| Crystal | Space group | Case | Functional | Remark | Result |
|---|---|---|---|---|---|
| MgMnSe₂ | No. 115 | - | DFT (PBEsol) | - | Poisson's ratio νH in the Hill approximation 0.380; longitudinal wave velocity of the polycrystalline aggregate 4.255 km s⁻¹; speed of sound (shear waves, polycrystal) 1.874 km s⁻¹; θD from the mean sound velocity 214.6 K |
| Bi3MnS6 | P21/m | - | r2SCAN meta-GGA | - | TMF 225 K; ΘCW 23 K; magnon bandwidth 45 meV; maximum spin-wave velocity 9.5 km s⁻¹ |
| SnSi₄C₃Ge₂ | No. 44 | two-dimensional structure, 2 layers | rev-vdW-DF2 | doubtful: two programs disagree under rev-vdW-DF2 | energy of cleavage 0.29 J/m2 |
| Ba₈Ag₂Ga | No. 8 | - | r2SCAN meta-GGA | - | nearest-neighbour bond length d(Ba–Ag) 3.33 Å; nearest-neighbour bond length d(Ba–Ga) 3.39 Å |
| Fe₃Ni₃Ga₂ | No. 47 | - | r2SCAN meta-GGA | - | ΔHf -0.19 eV/atom |
| NbOCl₃ | No. 113 | - | r2SCAN and r2SCAN+rVV10 | - | refractive index for light polarized perpendicular to the c axis 1.933; refractive index for light polarized along the c axis 2.020 |
| hexagonal GaN | - | C-vacancy pair (C_N–v_Ga) | HSE06 hybrid DFT | C_N–v_Ga(0) can rearrange into a lower defect; C_N–v_Ga can rearrange into a lower defect | (3−/0) CTL above the VBM 2.39 eV; (3−/0) CTL below the CBM 0.81 eV |
| NbGe₂ | No. 180 | Ge–Nb antisite pair, charge: 0 | r2SCAN meta-GGA | - | formation energy of a close antisite pair 4.05 eV |
| YNi₅Si₂ | No. 71 | - | r2SCAN meta-GGA | - | nearest-neighbour bond length d(Ni–Si) 2.21 Å; nearest-neighbour bond length d(Y–Si) 2.91 Å |
| SrLaCuSe₃ | No. 62 | - | r2SCAN+rVV10 | - | electron m* (∥ b) 0.44 m_e; electron effective mass me* along the a direction 0.55 m_e; conduction-band effective mass along c 0.78 m_e |
| Ta₃Nb₄ | No. 139 | -0.75% biaxial strain in the (110) plane | r2SCAN meta-GGA | - | out-of-plane strain normal to (110) 0.854 % |
| BaAuAlGe₂ | No. 107 | - | r2SCAN meta-GGA | - | ε2 at 0.5 eV excluding the intraband (Drude) term 84; ε2 at 0.75 eV excluding the intraband (Drude) term 23; ε2 at 1 eV excluding the intraband (Drude) term 18; ε2 at 1.25 eV excluding the intraband (Drude) term 21; ε2 at 1.5 eV excluding the intraband (Drude) term 19; ε2 at 2 eV excluding the intraband (Drude) term 12 |
| Au4B4TeSSe6 | P1 | - | DFT (PBEsol) | doubtful: the gap is so narrow that the bands may be inverted | average electron effective mass 0.22 m_e |
| LaZn₂GaGe | No. 44 | - | r2SCAN meta-GGA | metallic, and in good metals electrons carry most of the heat | κel at room temperature from the Wiedemann–Franz relation 20 W/m-K; B/G 1.90; longitudinal wave velocity 4.37 km s⁻¹; transverse acoustic velocity 2.43 km s⁻¹; average acoustic velocity 2.71 km s⁻¹; T_Debye 299 K; κph,min 0.71 W/m-K |
| NbOI₃ | No. 5 | - | r2SCAN and r2SCAN+rVV10 | - | low-frequency dielectric constant 9.5 |
| CaLa₃Mn₂TiNbO₁₂ | No. 1 | - | r2SCAN+U | - | mean atomic volume 12.8 Å³/atom |